Computed values

r²SCAN predicts that Ge1 Li2 O10 Si1 V2 (Pm, no. 6) has a m$_e$* along b of 3.3 m_0, an effective electron mass along c* of 7.1 m_0 and an electron effective mass along [100] of 22 m_0.

r2SCAN+rVV10 predicts that Br1 Dy1 Po1 (Pmmn, no. 59) has a m$_e$* along b of 0.48 m_0, an electron effective mass along [100] of 0.78 m_0 and a m$_e$* along c of 1.5 m_0.

r²SCAN predicts that Ba1 F6 Hg1 Pd1 (C2, no. 5) has an effective mass of electrons at an angle of 15° to the normal of the (100) plane of 1.8 m_0, an electron effective mass m$_e$* at 15° from c of 2.3 m_0 and a m$_e$* along b of 3.0 m_0.

r²SCAN gives Li2 O7 Se2 (Pnma, no. 62) an electron effective mass along [100] of 0.68 m_0, a m$_e$* along c of 0.81 m_0 and a m$_e$* along b of 1.0 m_0.

r2SCAN+rVV10 predicts that C$_{14}$H$_{15}$FeNO$_2$ (P2$_1$, no. 4) has a m$_e$* along b of 4.1 m_0 and an electron effective mass m$_e$* at 2° from c of 8.3 m_0.

r2SCAN+U+rVV10 gives Mn1 O8 Re2 (C2/m, no. 12) a m$_e$* along b of 1.4 m_0, an effective mass of electrons at an angle of 15° to [10$\bar{1}$] of 2.7 m_0 and an effective mass of electrons at an angle of 18° to [101] of 32 m_0.

r2SCAN+U+rVV10 predicts that CoSnF$_6$·6H$_2$O (P$\bar{1}$, no. 2) has an effective mass of electrons at an angle of 2° to [111] of 0.70 m_0 and an electron mass transverse to that direction of 0.75 m_0.

r2SCAN+rVV10 gives Cs2 Na1 Se4 V1 (P2$_1$/m, no. 11) a m$_e$* along b of 2.7 m_0, an electron effective mass along a direction 24° from [100] of 3.2 m_0 and an effective mass of electrons at an angle of 11° to [10$\bar{1}$] of 8.0 m_0.